DFT results

Q: What does DFT-HSE06 give for a defect pair of Sn replacing Ga and the H interstitial in monoclinic IGZO (P2/m) (ordered alloy phase)?
A: The magnetic moment (q = +2) is 0 μB and the magnetic moment (q = 0) is 0 μB.

Task: estimate the DFT-HSE06 result for a defect pair of F replacing O and P replacing Si in orthorhombic disilicon dinitride oxide (Cmc2_1).
Answer: magnetic moment (q = +2) 0 μB, magnetic moment (q = +1) 1 μB, magnetic moment (q = 0) 0 μB and magnetic moment (q = -2) 0 μB

Q: What does DFT-HSE06 give for a defect pair of Ga replacing In and W replacing In in c-indium oxide?
A: The magnetic moment (q = +3) is 0 μB.

Task: estimate the DFT-HSE06 result for a defect pair of Al replacing Hf and Lu replacing Hf in monoclinic hafnium oxide (P2_1/c) (remark: the host may rearrange around Al_Hf–Lu_Hf(+1); a lower state of Al_Hf–Lu_Hf(+1) may be missing).
Answer: magnetic moment (q = +1) 1 μB